First-principles data

[r2SCAN+rVV10] NiPtTe4 [No. 10]: E_hull = 10 meV/atom, cohesive energy per atom = 3.83 eV atom⁻¹, total DOS at the Fermi energy = 0.48 per eV per atom, unrenormalized Sommerfeld coefficient γ_0 = 6.78 mJ/(mol K²), ρ = 8.88 g/cm^3, E_form (SOC) = -0.313 eV atom⁻¹
[r²SCAN] La3Mn4Sn4 [No. 71]: E_hull = 0.0 meV/atom, cohesive energy per atom = 3.99 eV atom⁻¹, total DOS at the Fermi energy = 0.49 per eV per atom, unrenormalized Sommerfeld coefficient γ_0 = 12.6 mJ/(mol K²), ρ = 6.76 g/cm^3, E_form (SOC) = -0.562 eV atom⁻¹
[r²SCAN] La2PdZn5 [No. 63]: E_hull = 29 meV/atom, cohesive energy per atom = 2.89 eV atom⁻¹, total DOS at the Fermi energy = 0.58 per eV per atom, unrenormalized Sommerfeld coefficient γ_0 = 10.88 mJ/(mol K²), ρ = 7.25 g/cm^3
[r²SCAN] Zr4Ru7As6 [No. 229]: E_hull = 0.0 meV/atom, cohesive energy per atom = 5.72 eV atom⁻¹, total DOS at the Fermi energy = 0.48 per eV per atom, unrenormalized Sommerfeld coefficient γ_0 = 19.2 mJ/(mol K²), ρ = 9.39 g/cm^3
[r²SCAN] Zr2CoSi [No. 11]: E_hull = 86 meV/atom, cohesive energy per atom = 5.80 eV atom⁻¹, total DOS at the Fermi energy = 0.87 per eV per atom, unrenormalized Sommerfeld coefficient γ_0 = 8.20 mJ/(mol K²), ρ = 6.43 g/cm^3
[r²SCAN] Ca2Au2Ga3 [No. 12]: E_hull = 97 meV/atom, cohesive energy per atom = 3.39 eV atom⁻¹, total DOS at the Fermi energy = 0.42 per eV per atom, unrenormalized Sommerfeld coefficient γ_0 = 6.93 mJ/(mol K²), ρ = 7.89 g/cm^3, E_form (SOC) = -0.616 eV atom⁻¹
[r²SCAN] LaNiAgAl5 [No. 44]: E_hull = 51 meV/atom, cohesive energy per atom = 4.12 eV atom⁻¹, total DOS at the Fermi energy = 0.29 per eV per atom, unrenormalized Sommerfeld coefficient γ_0 = 5.52 mJ/(mol K²), ρ = 5.02 g/cm^3
[r²SCAN] HoCo3B2 [No. 191]: E_hull = 15 meV/atom, total DOS at the Fermi energy = 0.32 per eV per atom, unrenormalized Sommerfeld coefficient γ_0 = 4.50 mJ/(mol K²), ρ = 9.46 g/cm^3, total mag. moment w/o 4f contribution = 0.00 μB per formula unit
[r²SCAN] Y2MnIr2 [Immm]: E_hull = 0.0 meV/atom, cohesive energy per atom = 5.93 eV atom⁻¹, total DOS at the Fermi energy = 0.64 per eV per atom, unrenormalized Sommerfeld coefficient γ_0 = 7.55 mJ/(mol K²), ρ = 10.1 g/cm^3, E_form (SOC) = -0.783 eV atom⁻¹
[r²SCAN] TiTa2Mo [No. 123]: E_hull = 63 meV/atom, cohesive energy per atom = 6.61 eV atom⁻¹, total DOS at the Fermi energy = 1.12 per eV per atom, unrenormalized Sommerfeld coefficient γ_0 = 10.60 mJ/(mol K²), ρ = 12.25 g/cm^3, E_form (SOC) = -0.065 eV atom⁻¹
[r²SCAN] Mn2Pd8Ga [Immm]: E_hull = 99 meV/atom, cohesive energy per atom = 4.17 eV atom⁻¹, total DOS at the Fermi energy = 0.46 per eV per atom, unrenormalized Sommerfeld coefficient γ_0 = 11.9 mJ/(mol K²), ρ = 10.25 g/cm^3
[r²SCAN] HoPdBi [F-43m] (remark: 4f levels left out): E_hull = 0.0 meV/atom, total DOS at the Fermi energy = 0.006 per eV per atom, unrenormalized Sommerfeld coefficient γ_0 = 0.042 mJ/(mol K²), ρ = 10.85 g/cm^3, E_form (SOC) = -1.023 eV atom⁻¹
[r²SCAN] Y5HfRh6 [No. 71]: E_hull = 10 meV/atom, cohesive energy per atom = 5.84 eV atom⁻¹, total DOS at the Fermi energy = 0.52 per eV per atom, unrenormalized Sommerfeld coefficient γ_0 = 14.8 mJ/(mol K²), ρ = 8.81 g/cm^3, E_form (SOC) = -0.876 eV atom⁻¹
[r²SCAN] Mg2PdZn6 [C2/m]: E_hull = 67 meV/atom, cohesive energy per atom = 2.03 eV atom⁻¹, total DOS at the Fermi energy = 0.28 per eV per atom, unrenormalized Sommerfeld coefficient γ_0 = 5.94 mJ/(mol K²), ρ = 6.25 g/cm^3
[r2SCAN+rVV10] TaWTe4 [Pmn21]: E_hull = 9 meV/atom, cohesive energy per atom = 4.72 eV atom⁻¹, total DOS at the Fermi energy = 0.37 per eV per atom, unrenormalized Sommerfeld coefficient γ_0 = 5.28 mJ/(mol K²), ρ = 9.28 g/cm^3, E_form (SOC) = -0.256 eV atom⁻¹
[r²SCAN] Y4MnIn [No. 12]: E_hull = 61 meV/atom, cohesive energy per atom = 3.89 eV atom⁻¹, total DOS at the Fermi energy = 0.72 per eV per atom, unrenormalized Sommerfeld coefficient γ_0 = 10.20 mJ/(mol K²), ρ = 5.18 g/cm^3
[r²SCAN] La3Ag2Zn2Si4 [No. 71]: E_hull = 19 meV/atom, cohesive energy per atom = 4.17 eV atom⁻¹, total DOS at the Fermi energy = 0.48 per eV per atom, unrenormalized Sommerfeld coefficient γ_0 = 12.4 mJ/(mol K²), ρ = 6.23 g/cm^3
[r²SCAN] CaMg2Pd3 [No. 123]: E_hull = 42 meV/atom, cohesive energy per atom = 3.63 eV atom⁻¹, total DOS at the Fermi energy = 0.36 per eV per atom, unrenormalized Sommerfeld coefficient γ_0 = 5.10 mJ/(mol K²), ρ = 6.43 g/cm^3
[r²SCAN] Cu2Ag7 [No. 12]: E_hull = 52 meV/atom, cohesive energy per atom = 3.05 eV atom⁻¹, total DOS at the Fermi energy = 0.26 per eV per atom, unrenormalized Sommerfeld coefficient γ_0 = 5.58 mJ/(mol K²), ρ = 10.17 g/cm^3
[r²SCAN] Sc2ZrPdO [No. 123]: E_hull = 126 meV/atom, cohesive energy per atom = 5.68 eV atom⁻¹, total DOS at the Fermi energy = 0.85 per eV per atom, unrenormalized Sommerfeld coefficient γ_0 = 9.95 mJ/(mol K²), ρ = 6.10 g/cm^3
[r²SCAN] YZnGa [No. 71]: E_hull = 38 meV/atom, cohesive energy per atom = 3.45 eV atom⁻¹, total DOS at the Fermi energy = 0.57 per eV per atom, unrenormalized Sommerfeld coefficient γ_0 = 4.05 mJ/(mol K²), ρ = 6.17 g/cm^3
[r²SCAN] LaAuZnAl2 [No. 119]: E_hull = 64 meV/atom, cohesive energy per atom = 3.82 eV atom⁻¹, total DOS at the Fermi energy = 0.36 per eV per atom, unrenormalized Sommerfeld coefficient γ_0 = 4.20 mJ/(mol K²), ρ = 7.35 g/cm^3, E_form (SOC) = -0.632 eV atom⁻¹
[r²SCAN] Hf3RhZn2 [No. 123]: E_hull = 31 meV/atom, cohesive energy per atom = 5.03 eV atom⁻¹, total DOS at the Fermi energy = 0.39 per eV per atom, unrenormalized Sommerfeld coefficient γ_0 = 5.52 mJ/(mol K²), ρ = 12.16 g/cm^3, E_form (SOC) = -0.451 eV atom⁻¹
[r²SCAN] Hf3Fe8Zn [No. 160]: E_hull = 42 meV/atom, cohesive energy per atom = 4.98 eV atom⁻¹, total DOS at the Fermi energy = 0.76 per eV per atom, unrenormalized Sommerfeld coefficient γ_0 = 21.5 mJ/(mol K²), ρ = 10.36 g/cm^3, E_form (SOC) = -0.161 eV atom⁻¹